Simulation summary

TaCoNi$_{2}$ (space group Amm2); the RPA on formation and cohesion (on r2SCAN's orbitals) (remark: from ferromagnetic hcp Co); E$_{f}$ (RPA) -0.25 eV atom⁻¹
CsI$_{7}$Br$_{12}$ (space group P-1); r2SCAN+rVV10; principal component of the electric field gradient at the cesium site -4.46 ×10²¹ V/m²; asymmetry parameter of the electric field gradient at Cs 0.83; magnitude of e²qQ/h at the Cs site 0.370 MHz; highest NQR transition frequency for Cs 0.073 MHz
YCo$_{2}$Si$_{2}$ (space group I4/mmm), in the CaCo$_{2}$Si$_{2}$ lattice; DFT (PBEsol) (remark: without LO-TO splitting); highest Γ-point phonon frequency 396 cm-1
face-centered cubic Al(111)/orthorhombic KAuO$_{2}$(011), lattice match 2; r2SCAN+rVV10; shortest film–substrate distance 1.71 Å; interface dipole Δ 0.134 eV
sodium lanthanum oxide (space group R3m); DSH; calculated energy gap 6.26 eV
lithium tantalate (space group Cmcm); r2SCAN meta-GGA; average Bader charge of Li 0.92 e; average Bader charge of Ta 3.06 e; average Bader charge of O -1.33 e
C49 ZrSi$_{2}$(010)/t-ZrO$_{2}$(001); r2SCAN+rVV10 (remark: this method failed a lab check: work of separation); work of separation W$_{sep}$ 2.38 J/m2
Pb$_{2}$Cu(PO$_{4}$)$_{2}$ (space group C2/m); r2SCAN+U; ΔE$_{f}$ -2.03 eV atom⁻¹
spinel cadmium thioaluminate, mobile holes (h⁺); HSE06 + SOC; Seebeck coefficient S at T = 900 K and doping concentration 1e+18 cm⁻³ 789 μV K⁻¹; Seebeck coefficient S at T = 900 K and doping concentration 1e+19 cm⁻³ 590 μV K⁻¹; Seebeck coefficient S at T = 900 K and doping concentration 1e+20 cm⁻³ 392 μV K⁻¹; Seebeck coefficient S at T = 900 K and doping concentration 1e+21 cm⁻³ 194 μV K⁻¹
HgZnTe2 (space group R3m), temperature: 300; Boltzmann equation in PET-MAD, on a structure that the potential relaxed and DFT didn't; wave-like tunneling fraction of κ$_{L}$ at 300 K from the Boltzmann transport equation with a machine learning potential 2.95 %; MLIP-BTE ratio of four-phonon to total scattering for heat-conducting modes at T = 300 K 28.7 %; MFP below which phonons contribute 50% of κ$_{lat}$ at 300 K (ML potential, BTE) 21.6 nm; a-axis lattice thermal conductivity at 300 K (BTE, machine-learned potential) 2.35 W/m·K; κ$_{lat}$ along the b axis at 300 K from the phonon Boltzmann equation with a machine-learned potential 2.35 W/m·K; κ$_{L}$,c(300 K) from MLIP + phonon BTE 1.62 W/m·K
Sc$_{3}$HfAs$_{4}$ (space group Cmmm); r2SCAN meta-GGA; ω$_{p}$ 4.12 eV; Fermi-surface rms average of v$_{F}$ 7.63 ×10⁵ m/s; ρλ 22.3 ×10⁻¹⁶ Ω m²; ħω_p,min 4.09 eV; Drude plasma energy (maximum over directions) 4.18 eV; ρ × λ (best axis) 21.8 ×10⁻¹⁶ Ω m²
hafnium disulfide (space group R-3m); r2SCAN+rVV10; Hf 5d orbital occupancy per atom 2.6; S 3p orbital occupancy per atom 4.6; S 3p-band center vs. VBM (occupied states) -2.41 eV
CeZnSn (space group P6$_{3}$/mmc); r2SCAN meta-GGA; density of states at the Fermi level 0.12 per eV per atom
Ir$_{3}$Se$_{2}$Te$_{4}$ (space group C2/m), under uniaxial strain of +0.75% in the [100] direction; HSE06 hybrid DFT; calculated energy gap 0.00 eV
yttrium borate (space group Pnma); derived from r2SCAN and from diffusion Monte Carlo on cohesion (with LDA's fixed nodes); DMC atomization energy per unit volume 0.600 eV/Å³
CuCd$_{2}$GaS$_{4}$ (space group Cm), n-type carriers; HSE06 + SOC; Seebeck coefficient S at T = 600 K and doping concentration 1e+18 cm⁻³ -377 μV K⁻¹; Seebeck coefficient S at T = 600 K and doping concentration 1e+19 cm⁻³ -191 μV K⁻¹; Seebeck coefficient S at T = 600 K and doping concentration 1e+20 cm⁻³ -66 μV K⁻¹
RbInVBr6 (space group P-31c); r2SCAN+U+rVV10; energy offset ΔE to the next same-spin valence band 0.00 eV
Cu2TiSe2Te (space group Imm2); DFT-LDA; calculated energy gap 0.32 eV
KGd$_{2}$CuS$_{4}$ (space group Cmcm), 300 K; r2SCAN meta-GGA; ω at 50% κ$_{ph}$ accumulation (100 nm grains) 56 cm-1; ω at 90% κ$_{ph}$ accumulation (100 nm grains) 103 cm-1
YAgTe2 (space group P-421m); r2SCAN+rVV10; volume per atom 29.4 Å³ per atom
C12A7 electride (space group I-43d); r2SCAN meta-GGA; elastic modulus c$_{11}$ 178 GPa; elastic modulus c$_{12}$ 67.7 GPa; elastic modulus c$_{44}$ 52.5 GPa
C14 Laves phase TbRe$_{2}$; r2SCAN meta-GGA; Re(ε) at 633 nm -7.1; Im(ε) at 633 nm 28
K5CaNi6O12 (space group P1); r2SCAN+U (remark: the magnetic order is undecided); net magnetization 0.04 Bohr magnetons per atom
AgZn$_{2}$AlSe$_{3}$S (space group Cm); DFT (PBEsol); electron effective mass 0.12 m₀